DFT results

MgRuB4 [Pbam] by DFT-r2SCAN -> cell volume 224.4 Å³, number of formula units Z 4